Calculated properties

Sr2Rh4BiAs3 (P-4m2) / r2SCAN / magnetic moment: 0.61 μB/formula unit
FeSCl7 (P1) / TPSSh (remark: another spin order may be lower) / magnetic moment: 5.00 μB/formula unit
Ca4Y2Pb2CO (P4/mmm) / revTPSS / magnetic moment: 0.00 μB/formula unit
CaFe2HfO6 (R32) / PBE (remark: another spin order may be lower) / magnetic moment: 5.99 μB/formula unit
Na2BaU2S7 (I4/mmm) / r2SCAN+rVV10 / magnetic moment: 0.00 μB/formula unit
AlBP2 (I-42d) / HSE06 / magnetic moment: 0.00 μB/formula unit
NiRhF6 (R-3) / r2SCAN+U / magnetic moment: 3.00 μB/formula unit
Ni2In-type MnPtGa / HSE06 / magnetic moment: 4.37 μB/formula unit
EuCuO2 (R-3m) / r2SCAN (remark: the magnetic order is undecided) / magnetic moment: 6.0 μB/formula unit
LaAlF6 (R-3m) / r2SCAN0 / magnetic moment: 0.00 μB/formula unit
gahnite (zinc aluminate) / PBE0 / magnetic moment: 0.00 μB/formula unit
V4Rh5Zn (P4/mmm) / r2SCAN / magnetic moment: 0.00 μB/formula unit